Computed values

formula	theory	ΔE vs. initial structure [eV]
MoS2: monolayer MoS2 with 2 O and 1 H added, and 1 Mo removed, structure 965eb0	r2SCAN	-4.80
MgO: MgO with 1 C, 2 O, 1 Ti and 1 H added, and 1 Mg removed, in charge state +1, structure 6dda34	r2SCAN	-11.12
Cu: the Cu(100) surface with 2 Cu and 1 Si added, structure e8940f	PBEsol	-0.15
Si: the Si(001) surface with 1 C, 2 O and 3 H added, structure 29b2e8	PBEsol	0.68
Ru: the Ru(0001) surface with 1 N, 1 O, 1 Ru and 1 H added, structure 7dcce8	PBEsol	-0.01
GaN: GaN with 3 F added and 1 Ga removed, in charge state +1, structure 62a7cd	PBEsol	0.27
HfO2: monoclinic HfO2 with 1 C, 1 F and 3 H added, and 1 O removed, structure 70d9c1	PBEsol	-3.89
In2O3: In2O3 with 1 Al, 1 N and 2 H added, and 1 In removed, in charge state −1, structure 356cd3	r2SCAN	-4.45
InP: InP with 2 C and 2 O added, and 1 In and 1 P removed, in charge state −2, structure 3e066d	PBEsol	-1.72
Al2O3: the α-Al2O3(0001) surface with 1 F, 1 O and 1 H added, structure ccbefe	PBEsol	-0.76
SiC: 4H-SiC with 1 O added, and 2 C and 1 Si removed, in charge state +2, structure fff254	r2SCAN	-2.83
Ge: germanium with 1 As added and 2 Ge removed, in charge state +1, structure 82f32a	r2SCAN	0.40
SiO2: α-quartz with 1 Al, 1 C and 3 H added, and 2 Si removed, in charge state −1, structure d93e94	PBEsol	1.32
InSe: monolayer InSe with 1 Au and 2 O added, and 1 Se removed, structure adaf04	PBEsol	-2.81
ZrO2: monoclinic ZrO2 with 3 O removed, in charge state +1, structure 33cf15	PBEsol	-0.26
GaAs: the GaAs(110) surface with 1 O, 1 S and 2 H added, structure 64ddf8	PBEsol	-1.62
MoSe2: monolayer MoSe2 with 1 F, 1 Mo and 1 O added, and 1 Se removed, structure ef604a	PBEsol	-0.35
BN: monolayer hexagonal BN with 2 B and 2 O added, and 1 N removed, structure ff402d	PBEsol	0.12